Simulation summary

Task: estimate the DFT-PBEsol result for K2CoH7 (space group P63mc).
Answer: net magnetic moment per formula unit 0.00 μB

Q: What does r2SCAN+rVV10 give for the rubidium gallium antimonide RbGaSb2 (space group Cc, #9)?
A: The net magnetic moment per formula unit is 0.00 μB.